{"formula": "BaNH₁₁B₂", "sg": "Pnma", "xc": "DFT-r2SCAN", "m_e* [m0]": 2.10}
{"formula": "AlGaS₃", "sg": "Cmc2₁", "xc": "TASK", "remark": "doubtful", "m_e* [m0]": 0.46}
{"formula": "Al₄PAsSb₂", "sg": "Pmm2", "xc": "DFT-r2SCAN", "remark": "doubtful", "m_e* [m0]": 0.32}
{"formula": "Cu₂SrBaSe₂F₂", "sg": "P4mm", "xc": "DFT-r2SCAN", "m_e* [m0]": 0.33}